Calculated properties

ordered In0.5Al0.5O in Ima2 was studied in r2SCAN+rVV10, where its theoretical density equals 5.16 g/cm3, its energy above the lowest-energy combination of other phases equals 217 meV/atom and its atomisation energy per atom equals 5.31 eV/atom.
ScFe2Ga2C in P4/mmm was studied in r2SCAN, where its DOS at EF equals 0.56 per eV per atom.
Na2Ga2Se3Te in C2 was studied in r2SCAN, where its heat of formation equals -0.94 eV/atom.
Within HSE06, AgAlGeTe4 in I-4 is found to have a net magnetic moment μ of 0.00 μB per atom.
ErIr3B2 in P6/mmm was studied in r2SCAN, where its NN Ir–B separation equals 2.21 Å and its Er–Er nearest-neighbor distance equals 3.12 Å.
Within r2SCAN, TiFe2Pt3 in Pmmm is found to have a mean net atomic charge of Ti from Bader analysis of 1.51 e, a mean net atomic charge of Fe from Bader analysis of 0.69 e and a mean net atomic charge of Pt from Bader analysis of -0.96 e.
Within r2SCAN+rVV10, glassy ZTO (Sn:Zn = 52:48) (remark: a learned potential made the glass; this method failed its lab check; its conductivities tend to be low) is found to have a κAF at 100 K of 0.457 W/mK, a κAF at 150 K of 0.600 W/mK, a κAF at 200 K of 0.696 W/mK, a κAF at 250 K of 0.761 W/mK, a κAF at 400 K of 0.862 W/mK and a κAF at 500 K of 0.892 W/mK.
Sr2MnAs2 in Cmc2_1 was studied in r2SCAN, where its mean combined spin moment of each Mn atom and the polarization it induces equals 4.83 μ_B.
C5H10N10O2 in P-1 was studied in HSE06+D3(BJ), where its computed band gap equals 4.78 eV.
Cu2AgIn4 in R-3m was studied in PBEsol, where its average DOS within approximately ±0.2 eV of the Fermi level equals 0.358 states/eV per atom, its arithmetic mean of the Voigt and Reuss shear moduli equals 25.84 GPa, its Young's modulus (Voigt–Reuss–Hill average) equals 69.51 GPa, its elastic tensor component C11 equals 99.27 GPa, its elastic tensor component C12 equals 63.62 GPa and its elastic tensor component C13 equals 54.75 GPa.
LaTiSbO6 in P312 was studied in r2SCAN (remark: signs depend on the cell's orientation), where its e14 coefficient equals -0.28 C/m² and its e22 coefficient equals -0.15 C/m².
C6H12F6O8S4Sr in C2/c was studied in HSE06, where its computed band gap equals 6.91 eV.
Y6CAs2 in P2_1/c was studied in r2SCAN, where its Fermi-level DOS projected onto Y 4d orbitals (per eV per Y atom) equals 0.52, its Fermi-level DOS projected onto C 2p orbitals (per eV per C atom) equals 0.10, its Fermi-level DOS projected onto As 4s orbitals (per eV per As atom) equals 0.006 and its Fermi-level DOS projected onto As 4p orbitals (per eV per As atom) equals 0.051.
Tl2CuCl2Br2 in I4/mmm (under biaxial strain of +2% in the (110) plane) was studied in PBEsol+DMFT, where its maximum dynamically screened moment of a d shell in the paramagnetic state equals 0.017 μ_B, its highest instantaneous on-site magnetic moment of the d electrons equals 0.200 μ_B and its m*/m_band equals 1.000.
Cd2(C4H3O2N2)2(C2O4)·2H2O in P2_1/c was studied in r2SCAN+rVV10, where its net magnetic moment μ equals 0.00 μB per atom.
Ta4Nb3 in R-3m was studied in r2SCAN, where its Ta–Ta nearest-neighbor distance equals 2.84 Å, its NN Ta–Nb separation equals 2.85 Å and its Nb–Nb nearest-neighbor distance equals 2.86 Å.
Within PET-OMat-S (machine-learned potential), Zn6TiO8 in Fm-3m (-1.5% uniaxial deformation along [111]) is found to have a cell volume per atom of 10.8 Å³ per atom.
Electrons in HfTiO4 in I-4m2 was studied in HSE06 with spin–orbit coupling, where its thermopower S with 1e+18 carriers/cm³ at 900 K equals -677 uV/K, its thermopower S with 1e+19 carriers/cm³ at 900 K equals -479 uV/K, its thermopower S with 1e+20 carriers/cm³ at 900 K equals -282 uV/K and its thermopower S with 1e+21 carriers/cm³ at 900 K equals -96 uV/K.
Within r2SCAN, V2GeN in P6_3/mmc is found to have a magnitude of e²qQ/h at the Ge site of 91.7 MHz, a maximum germanium nuclear quadrupole resonance (NQR) frequency of 15.3 MHz, an electric field gradient Vzz at N of 0.07 ×10²¹ V/m², an EFG asymmetry (N) of 0.00, a magnitude of e²qQ/h at the N site of 0.033 MHz and a maximum nitrogen nuclear quadrupole resonance (NQR) frequency of 0.025 MHz.
Within r2SCAN, cotunnite (PbCl2) in Pnma (at 8 GPa) is found to have an arithmetic mean of the Voigt and Reuss shear moduli of 20.60 GPa, a Young's modulus (Voigt–Reuss–Hill average) of 56.62 GPa, a Poisson's ratio (Voigt–Reuss–Hill average) of 0.374, a longitudinal wave velocity of the polycrystalline aggregate of 3.876 km s⁻¹ and a transverse elastic wave velocity in the polycrystal of 1.738 km s⁻¹. When PbCl2 (orthorhombic, Pnma) at ambient pressure is measured, the shear modulus is 10.24 GPa (298 K, Hill average of single-crystal constants, Brillouin scattering elastic constants), the Poisson's ratio is 0.342 (single crystal, 298 K, isotropic Hill average from single-crystal elastic constants, Brillouin scattering), the longitudinal speed of sound is 2.698 km/s (single crystal, 298 K, isotropic Hill average from single-crystal elastic constants, Brillouin scattering) and the transverse speed of sound is 1.323 km/s (single crystal, 298 K, isotropic Hill average from single-crystal elastic constants, Brillouin scattering).
Heusler Ru2HfSn in Fm-3m was studied in HSEsol, where its heat of formation equals -0.89 eV/atom.
Within r2SCAN, Zr2Pt4AlSi3 in P-4m2 is found to have a stiffness coefficient c11 of 274 GPa, a stiffness coefficient c12 of 143 GPa, a stiffness coefficient c13 of 147 GPa, a stiffness coefficient c33 of 298 GPa, a stiffness coefficient c44 of 67.9 GPa and a stiffness coefficient c66 of 83.5 GPa.
PuO2(NO3) in Imm2 was studied in r2SCAN+rVV10 shifted to the HSE06 gap, where its index of refraction along a at a wavelength of 589 nm equals 1.82, its refractive index at 589 nm for light polarized along b equals 1.87 and its n (E ∥ c, λ = 589 nm) equals 1.77.
Sn replacing Al (site 3 of 4) in Ru5Rh2Al7 in P2/m (site fraction 1/14) was studied in HISS, where its average DOS within approximately ±0.4 eV of the Fermi level equals 0.249 states/eV per atom.